r²SCAN run on Ga1 Rh4 V1 Zn2 in P4/mmm finished: energy above the convex hull = 0.0 meV/atom, E_coh per atom = 4.63 eV/atom, electronic DOS g(E_F) = 0.31 per eV per atom, unrenormalised electronic heat capacity coefficient = 5.84 mJ/(mol K²), D_calc = 10.33 g/cm^3
r²SCAN run on Ag2 Ca6 Mg1 in Immm finished: energy above the convex hull = 10 meV/atom, E_coh per atom = 2.39 eV/atom, electronic DOS g(E_F) = 0.89 per eV per atom, unrenormalised electronic heat capacity coefficient = 18.81 mJ/(mol K²), D_calc = 2.69 g/cm^3